DFT results

When LaZn [Pm-3m] (-1.5% biaxial strain in the (110) plane, other dimensions held) is calculated with GGA-PBEsol, the lowest zone-center optical phonon frequency (negative if imaginary) is 124.5 cm-1.

We ran PET-OMat-S (machine-learned potential) on VTaC$_2$ [#187] and found that its lowest zone-center optical phonon frequency (negative if imaginary) is 221.2 cm-1.

When AgSc3N [Pm-3m, No. 221] is calculated with PET-MAD-S 1.6 (machine-learned potential), the lowest zone-center optical phonon frequency (negative if imaginary) is 135.9 cm-1.

We ran GGA-PBEsol on a nanosheet of ZnH$_2$O$_2$ and found that its lowest zone-center optical phonon frequency (negative if imaginary) is 229.9 cm-1.

We ran PET-OMat-S (machine-learned potential) on TiTaAl$_2$ [#47] and found that its lowest zone-center optical phonon frequency (negative if imaginary) is 90.81 cm-1.

We ran PET-OMAD-S (machine-learned potential) on Rb3As [P63/mmc] and found that its lowest zone-center optical phonon frequency (negative if imaginary) is 33.13 cm-1.

We ran MACE-MPA-0 (machine-learned potential) on TaNb3C2N2 [R-3m] and found that its lowest zone-center optical phonon frequency (negative if imaginary) is 20.86 cm-1.

When TiTaCo6 [P-6m2] is calculated with GGA-PBEsol, the lowest zone-center optical phonon frequency (negative if imaginary) is 124.1 cm-1, the phonon-limited basal-plane resistivity at 300 K is 19.55 μΩ cm, the phonon-limited electrical resistivity ρ$_c$ at 300 K is 17.69 μΩ cm, the λ$_e$-ph is 0.294 and the electronic mean free path ℓ at 300 K is 5.350 nm.